First-principles data

Q: What does DFT (r2SCAN) give for Ba2SrGe2 [No. 127]?
A: The interstitial electron count per f.u. is 0.17.

Task: estimate the DFT (r2SCAN) result for Ce3Ni6Si2 [No. 229].
Answer: interstitial electron count per f.u. 0.03

Task: estimate the DFT (r2SCAN) result for Zr3PdZn2 [No. 99].
Answer: interstitial electron count per f.u. 0.27

Q: What does DFT (r2SCAN) give for Sc9GaAl2 [No. 123]?
A: The interstitial electron count per f.u. is 1.22.

Q: What does r2SCAN+rVV10 give for Y6PdTe2 [No. 189]?
A: The interstitial electron count per f.u. is 0.11.

Task: estimate the DFT (r2SCAN) result for La23Mg4Rh7 [No. 186].
Answer: interstitial electron count per f.u. 0.07

Q: What does DFT (r2SCAN) give for Y4PtZn [No. 216]?
A: The interstitial electron count per f.u. is 0.32.

Task: estimate the DFT (r2SCAN) result for Sc12Ni6Au [Im-3].
Answer: interstitial electron count per f.u. 0.99